Computed values

Calculations on CaY5In6 (Immm) with r2SCAN yield a 400–700 nm absorption cross section per volume of a sphere in water in the small-particle limit of 14 μm²/μm³ and a 700–1350 nm absorption cross section per volume of a sphere in water in the small-particle limit of 4.1 μm²/μm³.
With r²SCAN+rVV10, we obtain for Bi3OTe3 (P63/m) an unscreened Drude plasma energy of 4.23 eV, an unscreened plasma energy (minimum over polarisation directions) of 0.69 eV, a lowest bulk plasmon energy of 5.77 eV, a total solar absorptance of an opaque surface of 42 %, a VLT (10 nm film) of 22 % and a bandwidth of hyperbolic dispersion of 1.50 eV.